First-principles data

PBEsol gives a neutral Co vacancy in RaCo2F6 (P-31m) (27-atom cell) a calculated widest gap near the Fermi level of 1.004 eV and a calculated gap between filled and empty levels of 0.050 eV.